DFT results

- orthorhombic BaO₃(010) surface (No. 41), 3.6 Å thick: r²SCAN+D3(BJ) surface electron affinity 1.3 eV
- orthorhombic Ba₃Ag₄As₄ (No. 71): r²SCAN+rVV10 interband ε2 (0.5 eV) 4.4, interband ε2 (0.75 eV) 4.9, interband ε2 (1 eV) 6.0, interband ε2 (1.25 eV) 7.6, interband ε2 (1.5 eV) 7.2, interband ε2 (2 eV) 7.5
- In(101) on N-terminated TaN(0001) (tungsten carbide type): r²SCAN+rVV10 work of separation 2.12 J/m², work of adhesion (at most twice the metal's surface energy) 1.03 J/m², contact angle 0 degrees, spacing 1.66 Å
- orthorhombic Ba₂ZnAs₂ (No. 72), evaluated at temperature T = 600 K: r²SCAN+rVV10 lattice thermal conductivity within one 100 nm grain (a) 0.69 W/(m K), lattice thermal conductivity within one 100 nm grain (b) 0.57 W/(m K), lattice thermal conductivity within one 100 nm grain (c) 0.92 W/(m K)
- orthorhombic AgI₂Cl₄ (No. 44): DFT (r2SCAN) Curie temperature 22 K, mean field temperature 117 K, Curie Weiss temperature 115 K
- Li3Ag3ZnF8 (R-3m): DFT (r2SCAN) electron effective mass 0.72 m_e
- rhombohedral Co₂Ir₃(101̄1) surface (No. 166), outermost layer half a plane of Ir, subsurface Ir and Co: DFT (r2SCAN) surface energy 2.8 J/m2
- triclinic NaNb₂WO₈ (No. 2): r²SCAN+U nearest neighbours (Nb–O) 1.88 Å, nearest neighbours (W–O) 1.89 Å, nearest neighbours (Na–O) 2.19 Å
- rhombohedral YRh₄Ga₂Al (No. 166): DFT (r2SCAN) interband ε2 (3 eV) 13, interband ε2 (5 eV) 7.4
- tetragonal Ba₄In₂Te₂Se₅ (No. 127): r²SCAN+rVV10 volume 32 Å³/atom
- tetragonal BiMnO₄ (No. 141): r²SCAN+U (remark: In frozen waves, with the same functional and other k-points, the mode nearest to the one at 39i cm⁻¹ lies at 25i, so that frequency is doubtful) percent change of axes for 1 percent of volume (a) 0.46, percent change of axes for 1 percent of volume (c) 0.09
- triclinic C₂₂H₃₂N₄O₄ (No. 2): r²SCAN+rVV10 energy above hull 117 meV/atom, cohesive energy 4.68 eV/atom, density 1.33 g/cm³